First-principles data

Sr<sub>3</sub>ZrTi<sub>2</sub>O<sub>9</sub> in P4/mmm, No. 123 by rigid-ion Morse (force field) -> unit cell volume (Z = 1) 194.1 Å³
Li2CaTiO4 in I-42m by DFT (r2SCAN) -> unit cell volume (Z = 2) 177.6 Å³